Simulation summary

| Formula | Space group | Theory | Result |
|---|---|---|---|
| Ac2SeTeF2 | P-3m1 | hybrid DFT (HSE06) | cell volume (6 atoms) 147.9 Å³ |
| TiNi2Zr | Fm-3m | SevenNet-0 (machine-learned potential) | volume of the unit cell 242.5 Å³; number of atoms in the cell 16 |
| tetragonal Ni2UP2 | I4/mmm | DFT (r2SCAN) | volume of the unit cell 143.4 Å³; number of formula units Z 2; volume per atom 14.34 Å³ |
| BaAg10Zn2 | Fmmm | DFT (r2SCAN) | conventional cell volume 996.3 Å³; number of formula units Z 4 |
| In3GaAs4 | I4/mmm | DFT (r2SCAN) | conventional cell volume 353.2 Å³; number of formula units Z 2 |
| orthorhombic calcium magnesium silicide | Pnma | DFT (r2SCAN) | unit cell volume (Z = 4) 273.6 Å³; volume per atom 22.80 Å³ |
| triclinic Al2CaSi6O16 | P1 | DFT (r2SCAN) | cell volume V (Z = 1) 331.5 Å³ |
| monoclinic Sn2Cd2PbTe5 | Cm | DFT (r2SCAN) | volume of the conventional unit cell 621.8 Å³; number of atoms in the cell 20 |
| hexagonal Mg3SeTe2 | P63mc | DFT-PBE | conventional cell volume (Z = 2) 381.6 Å³ |
| β-yttrium trifluoride | - | LAK | conventional cell volume (16 atoms) 195.0 Å³ |
| rhombohedral Au2BrI | R3m | DFT-PBE | cell volume V (hexagonal axes) 393.4 Å³; number of formula units Z 3 |
| monoclinic ordered InAl0.5Ga0.5O3 | Cm | RPBE | unit cell volume 261.2 Å³; number of atoms in the cell 20 |
| orthorhombic CoVAs | Pnma | DFT-PBEsol | volume of the conventional unit cell (Z = 4) 148.3 Å³; volume per atom 12.36 Å³ |
| monoclinic In2SrI8 | C2/m | r2SCAN+rVV10 | volume of the unit cell 991.8 Å³; number of atoms in the cell 22; volume per atom 45.08 Å³ |
| monoclinic GaAl5PN2Sb3 | Cm | DFT-PBEsol | volume of the conventional unit cell (24 atoms) 478.7 Å³ |
| La2RuMnSi2 | P-4m2 | MACE-MPA-0 (machine-learned potential) | cell volume V 128.1 Å³; number of formula units Z 1 |
| orthorhombic Sc3ZrB2C4 | Amm2 | PET-OMAD-S (machine-learned potential) | unit cell volume 230.3 Å³; number of atoms in the cell 20; volume per atom 11.52 Å³ |
| monoclinic Zn2K2O3 | P21/c | DFT (r2SCAN) | unit cell volume (14 atoms) 207.1 Å³ |
| rhombohedral Au7K4Ge2 | R-3m | DFT-PBE | conventional cell volume (hexagonal axes, Z = 3) 1072 Å³ |
| tetragonal MnLiSb3O10 | P42nm | r2SCAN+U | conventional cell volume (30 atoms) 322.5 Å³; volume per atom 10.75 Å³ |
| trigonal GeSi10C5 | P3m1 | DFT (r2SCAN) | volume of the unit cell 232.7 Å³; number of formula units Z 1; volume per atom 14.54 Å³ |
| triclinic ordered TiS2Br1.5Cl0.5 | P1 | HSE06+D3(BJ) | volume of the unit cell (10 atoms) 222.5 Å³ |
| tetragonal BeCaSi | P4/nmm | DFT (r2SCAN) | cell volume (Z = 2) 108.9 Å³ |
| ScRh3Au2 | P-3m1 | DFT (r2SCAN) | unit cell volume (Z = 4) 378.0 Å³; volume per atom 15.75 Å³ |
| Al4GaP3Se3 | Pmm2 | r2SCAN+D3(BJ)-ATM | cell volume 244.0 Å³; number of atoms in the cell 11 |
| rhombohedral Sn2Pd3Sc2 | R3m | DFT-PBEsol | conventional cell volume (hexagonal axes) 393.8 Å³; number of formula units Z 3; volume per atom 18.75 Å³ |
| In7AlN3Sb5 | P3m1 | PET-OMat-S (machine-learned potential) | unit cell volume (Z = 1) 437.6 Å³; volume per atom 27.35 Å³ |
| Y2CoNiGe4 | Amm2 | DFT (r2SCAN) | unit cell volume 280.8 Å³; number of formula units Z 2; volume per atom 17.55 Å³ |
| Cu2Sb-type MnAlGe | P4/nmm | rev-vdW-DF2 | cell volume V 88.64 Å³; number of atoms in the cell 6 |
| monoclinic Ti3HfO8 | P2 | DFT-PBE | unit cell volume 131.7 Å³; number of formula units Z 1; volume per atom 10.98 Å³ |
| hexagonal AuAgCa2P2 | P-6m2 | DFT (LDA) | volume of the conventional unit cell 117.2 Å³; number of formula units Z 1; volume per atom 19.54 Å³ |
| LiRhGe | P4/nmm | DFT-PBE | unit-cell volume (Z = 2) 101.7 Å³ |